Computed values

[r²SCAN and r²SCAN+rVV10] Sr2P7I [P213]: electronic part of the relative permittivity (εel) = 6.51, lattice contribution to the static dielectric constant = 5.45, n = 2.55, double refraction = 0.000, sub-bandgap reflectance = 0.191, optical polarizability = 38.1 Å³ per formula unit
[r2SCAN meta-GGA] K2NaSbSeS3 [Pnma]: electronic part of the relative permittivity (εel) = 4.00
[r²SCAN and r²SCAN+rVV10] bismuth selenide [P-3m1]: electronic part of the relative permittivity (εel) = 13.9, lattice contribution to the static dielectric constant = 35.5, n = 3.73, double refraction = 0.989, sub-bandgap reflectance = 0.333, optical polarizability = 28.6 Å³ per formula unit; vs lab value: Bi2Se3 (phase not stated): electronic permittivity = 29 (in the basal plane, 15 K, infrared reflectance)
[r2SCAN meta-GGA] Zn2AlO2N [Cmc21]: electronic part of the relative permittivity (εel) = 4.13, lattice contribution to the static dielectric constant = 4.76, n = 2.03, double refraction = 0.019, sub-bandgap reflectance = 0.116, optical polarizability = 8.24 Å³ per formula unit
[r2SCAN meta-GGA] MgSc2SnO6 [R3]: electronic part of the relative permittivity (εel) = 3.99, lattice contribution to the static dielectric constant = 9.99, n = 2.00, double refraction = 0.054, sub-bandgap reflectance = 0.111, optical polarizability = 13.7 Å³ per formula unit
[r2SCAN meta-GGA] In4Sn3O12 [P-1]: electronic part of the relative permittivity (εel) = 4.40, lattice contribution to the static dielectric constant = 12.4, n = 2.10, double refraction = 0.007, sub-bandgap reflectance = 0.126, optical polarizability = 29.4 Å³ per formula unit
[HSE06 hybrid DFT] Na5Fe3F14 [P21/c]: electronic part of the relative permittivity (εel) = 2.12, n = 1.45, double refraction = 0.010, sub-bandgap reflectance = 0.034, optical polarizability = 18.0 Å³ per formula unit
[HSE06 hybrid DFT] Zn4P6N12S [I-43m]: electronic part of the relative permittivity (εel) = 4.05, n = 2.01, double refraction = 0.000, sub-bandgap reflectance = 0.113, optical polarizability = 32.9 Å³ per formula unit